Al$_8$SbAs$_7$ (space group F$\bar{4}$3m) by r²SCAN => strongest Raman line 352 cm-1, strongest Raman line percent of area 51, strongest Raman line efficiency 470 ×10⁻⁹ per cm per sr, total Raman efficiency 920 ×10⁻⁹ per cm per sr, mean electronic permittivity 8.53
ScZrAu$_2$ (space group P4/mmm) by r²SCAN => interband ε2 (0.5 eV) 94, interband ε2 (0.75 eV) 55, interband ε2 (1 eV) 22, interband ε2 (1.25 eV) 14, interband ε2 (1.5 eV) 11, interband ε2 (2 eV) 7.5
CsHg$_2$VBr$_8$ (space group P$\bar{1}$) by r2SCAN+rVV10 shifted to the HSE06 gap => refractive index at 589 nm (at 27° from b) 1.95, refractive index at 589 nm (at 34° from a) 2.01, refractive index at 589 nm (at 54° from c) 2.14
SrRh$_3$Ge$_2$ (space group Imma) by r²SCAN => resistivity times mean free path along worst axis 53.0 ×10⁻¹⁶ Ω m²
Mg$_{14}$HfZn (space group P$\bar{6}$m2) by r²SCAN => absorption of a small sphere in water (400 to 700 nm) 9.7 μm²/μm³, absorption of a small sphere in water (700 to 1350 nm) 2.1 μm²/μm³
CaYPd$_2$ (space group Fm$\bar{3}$m) by r²SCAN => electrons per atom (filled shells, Y 4d) 2.0, band centre from the Fermi level (filled shells, Y 4d) -2.34 eV, electrons per atom (filled shells, Pd 4d) 9.5, band centre from the Fermi level (filled shells, Pd 4d) -3.18 eV
Sr3PbSe4 (space group Pmmm) by r2SCAN+rVV10 => electron density of states mass 1.1 m_e, effective density of conduction states at 300 K 2.7e+19 per cm³, distance to the next conduction band 0.63 eV, hole mass 0.49 m_e, hole density of states mass 0.68 m_e, effective density of valence states at 300 K 1.4e+19 per cm³
Ni3Rh2Ir2 (space group C2/m) by r²SCAN => elastic constant (C44) 179 GPa, elastic constant (C55) 117 GPa, elastic constant (C66) 164 GPa, elastic constant (C15) -22.7 GPa, elastic constant (C25) -10.6 GPa, elastic constant (C35) 39.9 GPa
Li2PbMnCl6 (space group R-3) by BEEF-vdW => electron effective mass 1.89 electron masses
C$_{18}$H$_{48}$GeSi$_4$ (space group R3) by r2SCAN+rVV10 => nearest neighbours (C–H) 1.09 Å, nearest neighbours (Si–C) 1.88 Å, nearest neighbours (Ge–Si) 2.39 Å
AgCu2IrCl8 (space group P-1) by r2SCAN+U => states at the Fermi level 0.52 per eV per atom
KNaTa2O6 (space group Amm2) by PBEsol => bulk modulus 205 GPa
Y3SbO7 (space group Cmcm) by r²SCAN => depth of the self-trapped electron's level 2.60 eV, electron self-trapping energy 0.68 eV, depth of the level of an electron self-trapped on Y 0.00 eV
interface of Ga0.875Al0.125P with Al0.9375In0.0625P on Ga0.875Al0.125P(110) by HSE06 + SOC => electron barrier from the first layer into the second -0.524 eV, hole barrier from the first layer into the second 0.407 eV, theoretical first layer's gap 2.235 eV, theoretical second layer's gap 2.118 eV
Mg$_3$ZrAg$_4$ (space group P4/mmm) by r²SCAN => formation energy -0.1 eV per atom
tantalum hemicarbide (01$\bar{1}$1)–gold (001) interface by r2SCAN+rVV10 => work of separation 3.33 J/m², work of adhesion (at most twice the metal's surface energy) 2.79 J/m², contact angle 0 degrees, spacing 2.00 Å
CuInAl (space group P4/nmm) by r²SCAN => electrons per atom (filled shells, Al 3p) 2.2, band centre from the Fermi level (filled shells, Al 3p) -3.46 eV
BaPtCu$_2$ (space group R3m) by r²SCAN => nearest neighbours (Cu–Cu) 2.53 Å, nearest neighbours (Pt–Cu) 2.53 Å, nearest neighbours (Ba–Cu) 2.97 Å
zinc rhodium oxide (100) (Fd$\bar{3}$m) grown on calcium hydride bromide (001) (P4/nmm) by r2SCAN+rVV10 => work of separation 0.475 J/m², shortest distance across 2.47 Å, interface dipole 0.326 eV
K$_2$BaCd$_2$Te$_4$ (010) (space group C2/m), t$_{film}$ = 9.2 Å by PBEsol+D3(BJ) (remark: doubtful: it includes the strain energy of another functional's geometry) => surface energy 0.7 J/m²
Al$_5$P$_3$As$_2$ (100) (space group C2), t$_{film}$ = 8.8 Å by PBEsol => surface electron affinity 4.7 eV
FeNb$_4$S$_8$ (0001) (space group P6$_3$/mmc), Fe-terminated, with 4 S beneath and, on the other side, terminated by 4 S, with 4 Nb beneath by r²SCAN => mean surface energy 0.52 J/m², mean tensile surface stress averaged over directions -0.1 N/m
WCoPt (space group Imm2), -2% uniaxial strain parallel to [010] by PBEsol => lowest optical phonon at the zone centre (negative if imaginary) 126.2 cm⁻¹
YScIr (space group P$\bar{6}$2m) by r²SCAN => formation energy -0.8 eV per atom